r2SCAN+rVV10 predicts that Rb2ZrSe6 [P3] has a net moment per formula unit of 0.00 μB.

r²SCAN gives Li$_{4}$SrN$_{2}$ [I4$_{1}$/amd] a net moment per formula unit of 0.00 μB.

r²SCAN predicts that NiTaO$_{4}$ [Cmmm] (remark: other calculations of this phase find no net moment) has a net moment per formula unit of 1.11 μB.

r2SCAN+U gives Bi$_{25}$FeO$_{40}$ [P23] (remark: the magnetic order is undecided) a net moment per formula unit of 5.00 μB.

r2SCAN+rVV10 predicts that InSb$_{2}$S$_{4}$Cl [P2$_{1}$/m] has a net moment per formula unit of 0.00 μB.

r²SCAN gives Nb$_{3}$C [P-31m] a net moment per formula unit of 0.00 μB.

r²SCAN gives Mo3Co3C [Fd-3m] a net moment per formula unit of 5.80 μB.

r²SCAN gives BaTiN2 [P21/c] a net moment per formula unit of 0.00 μB.

r2SCAN+rVV10 predicts that C12H8Br2N4Ni [Fdd2] has a net moment per formula unit of 2.00 μB.

r²SCAN gives NaCaLa$_{6}$Al$_{12}$Th$_{8}$Si$_{12}$O$_{20}$ [R-3m] a net moment per formula unit of 0.00 μB.

r2SCAN+U gives Tl$_{2}$ScCrF$_{6}$ [I4/mmm] a net moment per formula unit of 0.00 μB.

r²SCAN predicts that MDH (Mg(OH)$_{2}$) [Pmn2$_{1}$] has a net moment per formula unit of 0.00 μB.

r²SCAN predicts that Ca$_{2}$Fe$_{2}$As$_{3}$P [Pm] has a net moment per formula unit of 0.00 μB.

r²SCAN gives Li$_{7}$PaO$_{6}$ [R3] a net moment per formula unit of 0.00 μB.

r2SCAN+rVV10 predicts that Cs2HgGe [Cmcm] has a net moment per formula unit of 0.00 μB.

r²SCAN predicts that Eu$_{2}$CdZnGe$_{2}$ [P3m1] has a net moment per formula unit of 14.00 μB.

r²SCAN predicts that B2 AgGd (remark: other calculations of this phase find no net moment) has a net moment per formula unit of 7.59 μB.

r²SCAN predicts that lithium monoarsenide (LiAs) [P2$_{1}$2$_{1}$2$_{1}$] has a net moment per formula unit of 0.00 μB.

r2SCAN+U gives potassium monoferrite (KFeO$_{2}$) [Ama2] a net moment per formula unit of 0.00 μB.

r²SCAN gives Rb3V2F9 [P63/mmc] (remark: another spin order may be lower) a net moment per formula unit of 4.00 μB.

r²SCAN predicts that Sc$_{2}$CuAl$_{2}$ [C2/m] has a net moment per formula unit of 0.00 μB.

r²SCAN gives Li$_{2}$PbMgS$_{4}$ [Pmn2$_{1}$] a net moment per formula unit of 0.00 μB.

r2SCAN+rVV10 gives BiOBr [Pnma] a net moment per formula unit of 0.00 μB.

PBEsol gives L12 TiAl3 [Pm-3m] a net moment per formula unit of 0.00 μB.

r2SCAN+rVV10 predicts that TaGe2 [P6222] has a net moment per formula unit of 0.00 μB.

PBEsol predicts that CrCu3Te4 [P-43m] (remark: other calculations of this phase find no net moment) has a net moment per formula unit of 1.00 μB.

r2SCAN+U+rVV10 predicts that NiFeCl$_{6}$ [C2/m] has a net moment per formula unit of 2.0 μB.

r2SCANh predicts that Ag$_{2}$HgGeSe$_{3}$S [P1] has a net moment per formula unit of 0.00 μB.

r²SCAN predicts that Ca$_{4}$NiSn$_{8}$P$_{8}$ [R-3m] has a net moment per formula unit of 0.00 μB.

PBE gives Ni2Cu9In9 [P2/m] a net moment per formula unit of 0.00 μB.

r2SCAN+rVV10 predicts that Bi$_{2}$CrO$_{4}$(SeO$_{4}$)$_{2}$ [C2/c] has a net moment per formula unit of 0.00 μB.

PBEsol predicts that ZrNb$_{4}$CrN$_{6}$ [P3m1] (remark: another spin order may be lower) has a net moment per formula unit of 1.96 μB.